Computed values

DFT (LDA) run on trigonal Sb2PCl (P3m1) finished: cell volume (Z = 3) = 295.1 Å³, volume per atom = 24.59 Å³
LAK run on tetragonal GeSiO4 (P-42_1m) finished: unit cell volume = 103.5 Å³, number of formula units Z = 2
PET-OMAD-S (machine-learned potential) run on rhombohedral Ga3Al5As4Bi4 (R3m) finished: cell volume V (hexagonal axes) = 1301 Å³, number of formula units Z = 3
SevenNet-0 (machine-learned potential) run on pirquitasite (SnZnAg2S4) (I-4) finished: unit-cell volume (16 atoms) = 379.5 Å³, volume per atom = 23.72 Å³
PET-OMAD-S (machine-learned potential) run on SrCu2Ga (C2/m) finished: unit cell volume = 162.6 Å³, number of atoms in the cell = 8, volume per atom = 20.32 Å³
PBE0 run on cubic perovskite CaRbF3 finished: cell volume V (5 atoms) = 89.70 Å³
SevenNet-0+D3(BJ) (machine-learned potential) run on rhombohedral ordered MgHf0.25Zr0.25Ti0.5O3 (R3) finished: cell volume (hexagonal axes) = 654.2 Å³, number of atoms in the cell = 60
CHGNet 0.3.0 (machine-learned potential) run on B3 MgS finished: volume of the conventional unit cell = 184.4 Å³, number of formula units Z = 4
DFT (r2SCAN) run on tetragonal BaPbO3 (I4/mcm) finished: unit cell volume = 316.4 Å³, number of formula units Z = 4
hybrid DFT (HSE06) run on triclinic BiCdRbBr3Cl3 (P1) finished: unit cell volume (Z = 1) = 331.6 Å³
hybrid DFT (HSE06) run on tetragonal TaHf3C2N2 (P4/mmm) finished: unit-cell volume = 93.16 Å³, number of atoms in the cell = 8
DFT (r2SCAN) run on monoclinic ZnTeO4 (P2/c) finished: unit-cell volume (Z = 2) = 133.8 Å³
r2SCAN+rVV10 run on orthorhombic In2NaBr3 (Immm) finished: unit-cell volume = 381.8 Å³, number of formula units Z = 2
AM05 run on MnCo2Ge (Fm-3m) finished: volume of the conventional unit cell (16 atoms) = 180.3 Å³, volume per atom = 11.27 Å³
r2SCAN+SOC run on orthorhombic MoVNbSi (Ama2) finished: cell volume V (16 atoms) = 234.0 Å³
DFT-PBEsol run on orthorhombic Ga4PdPtSc2 (Amm2) finished: unit cell volume (Z = 2) = 264.2 Å³
DFT (r2SCAN) run on CdSiSb2 (I-42d) finished: volume of the unit cell (16 atoms) = 486.5 Å³
BEEF-vdW run on Nb12Ga6BC5 (P-31m) finished: unit cell volume (Z = 1) = 353.6 Å³
DFT (r2SCAN) run on monoclinic SnGeO4 (P2_1/c) finished: conventional cell volume = 127.9 Å³, number of formula units Z = 2
PET-OMAD-S (machine-learned potential) run on cubic RhMoTaTi (F-43m) finished: unit-cell volume = 245.7 Å³, number of formula units Z = 4, volume per atom = 15.36 Å³
MS1 run on TaTiNb4Si4 (P4/m) finished: conventional cell volume = 155.8 Å³, number of formula units Z = 1
SevenNet-0 (machine-learned potential) run on Ag6GaBi (Pmm2) finished: unit cell volume (8 atoms) = 159.3 Å³
DFT-PBEsol run on orthorhombic In4GeS3 (Pmmn) finished: unit cell volume = 408.7 Å³, number of atoms in the cell = 16, volume per atom = 25.55 Å³
DFT-PBE run on rhombohedral CdFe4Mn2Ge (R-3m) finished: cell volume V (hexagonal axes) = 304.6 Å³, number of atoms in the cell = 24
r2SCAN+D3(BJ) run on trigonal Pb2ZrS5Se (P3m1) finished: unit cell volume (9 atoms) = 220.2 Å³, volume per atom = 24.47 Å³
SevenNet-l3i5 (machine-learned potential) run on tetragonal Ga2SSe2 (I4_1md) finished: unit cell volume = 576.7 Å³, number of formula units Z = 4
DFT (r2SCAN) run on marcasite-type RuP2 finished: unit cell volume (Z = 2) = 87.46 Å³, volume per atom = 14.58 Å³
DFT-PBE run on Cs2TeCl3Br3 (R3m) finished: unit cell volume (hexagonal axes, Z = 3) = 996.9 Å³, volume per atom = 36.92 Å³
DFT (r2SCAN) run on hexagonal Y6Sr2BaO12 (P-6) finished: unit-cell volume (21 atoms) = 315.2 Å³
PBE0 run on β-BeI2 (remark: it relaxed far from the starting structure) finished: unit cell volume = 3612 Å³, number of formula units Z = 32
DFT (r2SCAN) run on Mn3Au5 (P4/mmm) finished: unit-cell volume (8 atoms) = 133.4 Å³
DFT (r2SCAN) run on tetragonal CuNaO (I4/mmm) finished: unit cell volume (Z = 8) = 357.2 Å³